Q: What does r2SCAN+U give for Sr2NiIrO6 (P1) (remark: without LO-TO splitting)?
A: The highest zone-center phonon is 758 cm⁻¹.

Task: estimate the r2SCAN meta-GGA result for Li4Zn2F9 (P-3c1, trigonal).
Answer: formation energy -2.70 eV per atom

Q: What does r2SCAN shifted to the HSE06 gap + spin-orbit coupling give for YIrH6 (R-3m, rhombohedral)?
A: The refractive index at 589 nm (across c) is 2.61 and the refractive index at 589 nm (along c) is 2.68.

Task: estimate the r2SCAN meta-GGA result for SrTiSi3O9 (P-6c2, hexagonal).
Answer: electron mass (in the ab plane) 38 m_e and electron mass (along c) 2.1 m_e

Q: What does r2SCAN meta-GGA give for InPuF6 (Fm-3m, cubic)?
A: The electron effective mass is 6.50 electron masses.

Q: What does MACE-MPA-0 (machine-learned potential) give for CdRhNiSn (F-43m, cubic)?
A: The bulk modulus is 126 GPa.

Task: estimate the HSE06 + spin-orbit coupling result for LaIr4B4 (P42/n, tetragonal).
Answer: undoped conductivity over relaxation time (a, 300 K) 45 ×10¹⁸ per Ω m s, undoped conductivity over relaxation time (a, 600 K) 44 ×10¹⁸ per Ω m s, undoped conductivity over relaxation time (a, 900 K) 45 ×10¹⁸ per Ω m s, undoped conductivity over relaxation time (c, 300 K) 260 ×10¹⁸ per Ω m s, undoped conductivity over relaxation time (c, 600 K) 250 ×10¹⁸ per Ω m s and undoped conductivity over relaxation time (c, 900 K) 240 ×10¹⁸ per Ω m s

Q: What does BEEF-vdW give for alpha-MgH2 (P42/mnm)?
A: The calculated band gap is 4.17 eV.

Task: estimate the r2SCAN shifted to the HSE06 gap result for BaZn2(AsO4)2 (R-3).
Answer: onset of direct absorption at 1 per μm 5.63 eV, calculated onset above band gap 0.85 eV, onset of direct absorption at 10 per μm 5.99 eV, direct absorption at 589 nm 0.00 per μm and efficiency of an ideal solar cell 0.5 μm thick by direct absorption 0.0 %

Task: estimate the r2SCAN+rVV10 result for C18H14F4N2O2 (P-1, triclinic).
Answer: energy above hull 322 meV/atom, cohesive energy 5.07 eV/atom and density 1.66 g/cm³

Task: estimate the HSE06 hybrid DFT result for NaYOsH6 (F-43m, cubic) (12 GPa).
Answer: calculated band gap 4.32 eV

Q: What does WC give for Ca4AuGa (P4/mmm) (on the lattice of Sr4AuGa)?
A: The density of states within about 0.2 eV of the Fermi level is 0.702 states/eV per atom.